ordered InAs₀.₈₇₅P₀.₁₂₅ (space group F4̄3m) by r2SCAN+rVV10 -> specific heat capacity at 300 K 0.257 J/(g K)
B1 YN by r²SCAN -> specific heat capacity at 300 K 0.409 J/(g K)
wurtzite BP (space group P6₃mc) by r²SCAN -> specific heat capacity at 300 K 0.702 J/(g K)
Sc2Se2S (space group C2/m) by r²SCAN -> specific heat capacity at 300 K 0.420 J/(g K)
InGa3As4 (space group P-43m) by r2SCAN+rVV10 -> specific heat capacity at 300 K 0.301 J/(g K)